DFT results

DFT (PBEsol) gives Eu2HgIn (Fm-3m, no. 225) a net spin moment of 3.49 μB/atom.
HSE06 hybrid DFT predicts that lithium imide (Pnma, no. 62) has a calculated bandgap energy of 3.57 eV.
r2SCAN+D4 predicts that As3SeS5I (P-1, no. 2) has a calculated lowest direct bandgap of 1.65 eV.
r2SCAN meta-GGA gives rock-salt niobium carbide (Fm-3m, no. 225) (pressurized to 3 GPa) a D(E) averaged from about 0.2 eV below to about 0.2 eV above EF of 0.349 states/eV per atom, a ⟨vF⟩ of 8.518 10⁵ m/s, a directionally averaged bare plasma frequency of 7.722 eV and a ⟨ρλ⟩ (orientational average) of 7.113 10⁻¹⁶ Ω m².